Simulation summary

Within DFT (r2SCAN), Ba2AgTaO6 [Fm-3m] is found to have a lattice vibrational entropy at 50 K of 23 J/(mol K), a lattice vibrational entropy at 100 K of 79 J/(mol K), a lattice vibrational entropy at 200 K of 183 J/(mol K), a lattice vibrational entropy at 298 K of 261 J/(mol K), a lattice vibrational entropy at 600 K of 419 J/(mol K) and a lattice vibrational entropy at 1000 K of 543 J/(mol K).